r2SCAN+rVV10 gives the aluminum titanium sulfide Al$_{2}$TiS$_{4}$ [No. 59] a Fermi-level density of states of 0.13 per eV per atom.